First-principles data

GaAl3As3Sb (space group Cm) (-1.5% biaxial strain in the (100) plane) was studied in GFN1-xTB (tight binding), where its strain-induced change in total energy equals 4.066 meV/atom and its ⟨σ∥⟩ (tension positive) equals -1.938 GPa.
Within HSE06, NbNiTi (space group I4mm) is found to have a calculated band gap of 0.0 eV.
Within r²SCAN, HfRuPtCu (space group Pmmm) is found to have an orbital-resolved DOS at EF for Hf 5d (eV⁻¹ per Hf atom) of 0.33, an orbital-resolved DOS at EF for Ru 4d (eV⁻¹ per Ru atom) of 1.64, an orbital-resolved DOS at EF for Pt 5d (eV⁻¹ per Pt atom) of 0.41 and an orbital-resolved DOS at EF for Cu 3d (eV⁻¹ per Cu atom) of 0.27.
hexagonal Mn3Sn (space group P63/mmc) was studied in r²SCAN, where its u_rms,∥c(Mn, 298 K) equals 0.084 Å, its rms vibrational amplitude of manganese in a direction perpendicular to c at 298 K equals 0.090 Å, its u_rms,∥c(Sn, 298 K) equals 0.079 Å and its rms vibrational amplitude of tin in a direction perpendicular to c at 298 K equals 0.078 Å.